PBEsol predicts that SnPb3Ge4Si4 (space group P1, No. 1) has a volume of the unit cell (12 atoms) of 317.3 Å³.

MACE-MPA-0 (machine-learned potential) predicts that SiO2 (space group Ima2, No. 46) has a cell volume V (24 atoms) of 445.8 Å³.

r²SCAN predicts that LaInAl (space group Pnma, No. 62) has a unit cell volume (Z = 4) of 314.0 Å³.

r²SCAN predicts that LaMgAg (space group P-62m) has a unit cell volume (Z = 3) of 236.4 Å³.